Simulation summary

| Formula | Space group | Case | Functional | Result |
|---|---|---|---|---|
| AuCuMgPt | Pmmm | - | r²SCAN | unscreened intraband plasma energy 5.72 eV; minimum principal-axis bare plasma energy ħω_p,min 4.78 eV; plasmonic figure of merit −ε′/ε″ at 633 nm 0.43; solar absorptivity of the opaque material 33 %; luminous transmittance T<sub>lum</sub> for a 10 nm thin film 24 %; hyperbolic spectral bandwidth Δ(ħω) 0.00 eV |
| ScTe<sub>4</sub>Zr<sub>2</sub> | C2/m | - | r²SCAN+rVV10 | bulk modulus K 60 GPa |
| Br<sub>6</sub>CaIr | C2/m | - | r²SCAN+rVV10 | magnetic Curie temperature 11 K; magnetic transition temperature (MFA) 15 K; Curie-Weiss temperature θ<sub>CW</sub> 15 K; energy width of the spin-wave spectrum 14 meV; spin wave stiffness parameter D<sub>sw</sub> 51 meV Å²; exchange stiffness 0.08 pJ/m |
| As<sub>2</sub>Sr<sub>2</sub>Zn | Cmc2<sub>1</sub> | - | r²SCAN+rVV10 | bulk-to-shear modulus ratio 1.69; longitudinal speed of sound 4.22 km s⁻¹; shear sound velocity 2.43 km s⁻¹; average sound velocity 2.69 km s⁻¹; Θ<sub>D</sub> 268 K; κ<sub>L</sub>,min 0.56 W/(m·K) |
| GeN<sub>4</sub>Sc<sub>2</sub>Zn | I-42m | - | HSE | calculated minimum direct band gap 4.068 eV |
| keatite (silicon(IV) oxide) | - | F<sub>O</sub> center (site 1 of 3), 1 in every 24 substituted | r²SCAN+rVV10 | total spin magnetic moment of the cell 1 μ_B |
| Cl<sub>7</sub>IRb<sub>4</sub> | Amm2 | - | HSE | average I nearest-neighbor distance 3.381 angstrom |
| defect chalcopyrite HgGa2Se4 | I-4 | at 600 K | r²SCAN+rVV10 | lattice contribution to the thermal conductivity 1.0 W/(m·K); phonon thermal conductivity of the isotopically pure crystal 1.0 W/(m·K); lattice thermal conductivity at a grain size of 100 nm 0.68 W/(m·K); phononic thermal diffusivity 0.62 mm²/s; ρc_v 1.60 MJ/(m³ K); C<sub>v</sub>-weighted anharmonic phonon linewidth as % of frequency 4.1 |